Cu2MnSiSe4 (space group I-42m) was studied in GGA-PBEsol, where its unit-cell volume equals 336.1 Å³ and its number of formula units Z equals 2.

Ta5Nb (space group P2/m) was studied in GGA-PBEsol, where its cell volume V equals 105.9 Å³, its number of atoms in the cell equals 6 and its volume per atom equals 17.65 Å³.

Within LDA, Ba2TaNbO6 (space group Fm-3m) is found to have a unit cell volume (40 atoms) of 535.3 Å³ and a volume per atom of 13.38 Å³.

Ba2ZrSnO6 (space group P4/mmm) was studied in HSE, where its unit-cell volume equals 287.6 Å³ and its number of atoms in the cell equals 20.

Ga4NP3 (space group P-4m2) was studied in r²SCAN, where its unit cell volume (8 atoms) equals 141.8 Å³.

Mg3Cu3In (space group R-3m) was studied in r2SCAN+SOC, where its unit cell volume (hexagonal axes, Z = 3) equals 366.6 Å³.

Within r²SCAN, KInTe2 (space group I-42d) is found to have a cell volume of 651.7 Å³ and a number of atoms in the cell of 16.

Within HSE, RbCuAg2Se2 (space group C2/m) is found to have a cell volume V (Z = 2) of 383.8 Å³.

Within r²SCAN, Zr4Fe4Si7 (space group I4/mmm) is found to have a conventional cell volume of 860.4 Å³, a number of atoms in the cell of 60 and a volume per atom of 14.34 Å³.

Within PBEsol+D3, MgZnO2 (space group R-3m) is found to have a conventional cell volume (hexagonal axes) of 112.7 Å³ and a number of formula units Z of 3.

Within r²SCAN, Sc2Rh3Au3 (space group Pmmm) is found to have a conventional cell volume (8 atoms) of 128.7 Å³.

LaYCrN4 (space group P2_1/m) was studied in r²SCAN, where its conventional cell volume equals 202.0 Å³ and its number of atoms in the cell equals 14.

Within PET-MAD-S 1.6 (machine-learned potential), La2PtGa (space group P2_1/m) is found to have a unit cell volume (Z = 2) of 213.4 Å³.

Within OFR2, KNa2P (space group R3m) is found to have a cell volume (hexagonal axes) of 350.7 Å³, a number of formula units Z of 3 and a volume per atom of 29.22 Å³.

Sn3SiGe4 (space group Pm) was studied in r²SCAN, where its volume of the unit cell equals 214.2 Å³, its number of formula units Z equals 1 and its volume per atom equals 26.78 Å³.

Within r²SCAN, Y3MnNi8 (space group R-3m) is found to have a unit cell volume (hexagonal axes) of 523.8 Å³, a number of atoms in the cell of 36 and a volume per atom of 14.55 Å³.